First-principles data

ordered Ta<sub>0.5</sub>Nb<sub>0.5</sub>C (P-6m2, hexagonal) by PET-OMat-S (machine-learned potential) -> conventional cell volume 45.24 Å³, number of atoms in the cell 4, volume per atom 11.31 Å³
ordered Cs<sub>0.5</sub>Rb<sub>0.5</sub>GaBr<sub>0.5</sub>Cl<sub>2.5</sub> (Imm2, orthorhombic) by DFT (LDA) -> cell volume (20 atoms) 530.9 Å³, volume per atom 26.54 Å³
ordered HfSnS<sub>3.5</sub>Se<sub>0.5</sub> (Cm, monoclinic) by PET-MAD-S 1.6 (machine-learned potential) -> volume of the unit cell 571.4 Å³, number of atoms in the cell 24
Ba<sub>5</sub>AuZn<sub>4</sub> (P4/mmm, tetragonal) by GAM -> volume of the unit cell 372.4 Å³, number of atoms in the cell 10, volume per atom 37.24 Å³
SrO (P4<sub>2</sub>/mnm, tetragonal) by SevenNet-0 (machine-learned potential) -> volume of the unit cell 186.0 Å³, number of atoms in the cell 8
TlCu<sub>3</sub>S<sub>2</sub> (Pbcn, orthorhombic) by DFT (r2SCAN) -> unit cell volume 459.4 Å³, number of atoms in the cell 24
brucite MgH<sub>2</sub>O<sub>2</sub> (P-3m1, trigonal) by PBE+D4 -> unit cell volume 40.06 Å³, number of formula units Z 1, volume per atom 8.013 Å³
Sn2BiNbO6 (R3) by rev-vdW-DF2 -> conventional cell volume (hexagonal axes) 533.9 Å³, number of atoms in the cell 30, volume per atom 17.80 Å³